First-principles data

According to optB86b-vdW, CuBi (R3̄m) has a net magnetic moment of 0.00 μB/formula unit. According to r2SCAN, LiCa₃PtO₆ (R3̄c) has a total magnetic moment of 1.00 μB per formula unit.